* CsCl-type AlPd, shear strain of +2.25% between the [110] and [001] directions: TM mean density of states in a window of roughly ±0.2 eV centred on E$_F$ 0.319 states/eV per atom, average Fermi velocity 10.23 10⁵ m/s, energy difference ΔE with respect to the unstrained lattice 2.188 meV/atom, shear stress τ 2.275 GPa
* NiMoTiHf (P4mm): DFT-LDA mean density of states in a window of roughly ±0.2 eV centred on E$_F$ 0.884 states/eV per atom, average Fermi velocity 3.238 10⁵ m/s
* Sb$_2$O$_2$Se (Immm), at 0.5 gigapascals: optB88-vdW mean density of states in a window of roughly ±0.2 eV centred on E$_F$ 0.063 states/eV per atom
* SrNi2Sb2 (P-3m1): HSE12s mean density of states in a window of roughly ±0.2 eV centred on E$_F$ 0.473 states/eV per atom
* HgMg$_3$O$_4$ (P4/mmm): r2SCAN meta-GGA mean density of states in a window of roughly ±0.2 eV centred on E$_F$ 0.041 states/eV per atom
* CrNb$_2$Ti (P4/mmm), same cell size and shape as TiV$_2$Cr: MS0 mean density of states in a window of roughly ±0.2 eV centred on E$_F$ 0.949 states/eV per atom, average Fermi velocity 4.844 10⁵ m/s
* MgY3N (Pm-3m), on the lattice of MgSc3N: HSE06 hybrid DFT mean density of states in a window of roughly ±0.2 eV centred on E$_F$ 0.543 states/eV per atom
* (101) Fe$_8$Si surface (I4/mmm), slab thickness = 9.3 Å: HSE06 hybrid DFT mean density of states in a window of roughly ±0.2 eV centred on E$_F$ 0.349 states/eV per atom, spin polarization near the Fermi level -33.37 %, maximum atom-resolved spin moment 3.143 μB